Simulation summary

According to r2SCAN, hexagonal MgZn3 (space group P63/mmc, no. 194) has a volume of the unit cell of 129.0 Å³, a number of formula units Z of 2 and a volume per atom of 16.12 Å³. At the r2SCAN level, TaV2W2 (space group I4/mmm) shows a volume of the unit cell of 152.4 Å³, a number of atoms in the cell of 10 and a volume per atom of 15.24 Å³. At the r2SCAN level, tetragonal LaY2Cu3 (space group P4/mmm, no. 123) shows a volume of the unit cell of 131.0 Å³ and a number of formula units Z of 1. According to PBEsol, monoclinic BeMg3Te3S (space group Cm, no. 8) has a volume of the unit cell of 436.7 Å³ and a number of atoms in the cell of 16. At the r²SCAN+D3(BJ) level, monoclinic MnPtO4 (space group C2/m, no. 12) shows a unit cell volume of 133.9 Å³, a number of formula units Z of 2 and a volume per atom of 11.16 Å³. According to PBEsol, tetragonal TaRhCoHg (space group I-4m2, no. 119) has a cell volume V (Z = 2) of 118.7 Å³. At the LDA level, orthorhombic NbTaMo4 (space group Cmmm, no. 65) shows a volume of the unit cell (12 atoms) of 189.2 Å³. According to r2SCAN, BaTa2Se4 (space group Pbcm) has a volume of the unit cell of 702.5 Å³ and a number of atoms in the cell of 28. At the HSE06 level, Li2MgSiS4 (space group I-4) shows a volume of the unit cell of 323.4 Å³, a number of atoms in the cell of 16 and a volume per atom of 20.21 Å³. At the PET-OMat-S (machine-learned potential) level, monoclinic Pd8GeSi7 (space group Pm, no. 6) shows a volume of the unit cell of 244.1 Å³ and a number of formula units Z of 1. According to GAM, Li3SbSe2Te2 (space group Cmm2) has a volume of the conventional unit cell (Z = 2) of 606.2 Å³. According to r²SCAN+rVV10, monoclinic Tl3Tb2YS6 (space group C2/m, no. 12) has a cell volume of 620.6 Å³ and a number of atoms in the cell of 24. According to r²SCAN+rVV10, triclinic C12H34Cl2N2O2 (space group P-1, no. 2) has a volume of the unit cell (Z = 1) of 424.8 Å³. According to r2SCAN, hexagonal InCu2Sb (space group P-6m2, no. 187) has a unit-cell volume of 74.69 Å³, a number of atoms in the cell of 4 and a volume per atom of 18.67 Å³. According to r²SCAN+rVV10, Ag16Sn7IrTe8S16 (space group Fmm2) has a unit cell volume (192 atoms) of 5057 Å³ and a volume per atom of 26.34 Å³. At the r2SCAN level, monoclinic Fe2PdAl3 (space group C2/m, no. 12) shows a unit cell volume (Z = 2) of 158.2 Å³. According to r2SCAN, hexagonal Ni3C (space group P6322, no. 182) has a conventional cell volume of 76.40 Å³ and a number of atoms in the cell of 8. At the r2SCAN level, orthorhombic Na2CuAlP2 (space group Ibam, no. 72) shows a conventional cell volume (24 atoms) of 430.8 Å³. At the r²SCAN+U+rVV10 level, monoclinic Mn2RuBr7 (space group C2/m, no. 12) shows a volume of the conventional unit cell of 1084 Å³ and a number of atoms in the cell of 40. According to PET-OMat-S+D3(BJ) (machine-learned potential), trigonal GaPSiSe (space group P3m1, no. 156) has a unit cell volume (Z = 1) of 86.69 Å³. At the HSE06 level, MgMnPd4Au2N2 (space group I4/mmm) (remark: not the ground state) shows a unit cell volume of 278.1 Å³ and a number of formula units Z of 2. At the PBEsol level, CsCl-type LiAg shows a cell volume V (Z = 1) of 29.80 Å³ and a volume per atom of 14.90 Å³. According to r2SCAN, cubic LaAg4In (space group F-43m, no. 216) has a unit cell volume of 508.1 Å³ and a number of formula units Z of 4. According to r2SCAN, Na4MnN3 (space group C2/m) has a volume of the conventional unit cell of 579.5 Å³ and a number of formula units Z of 4.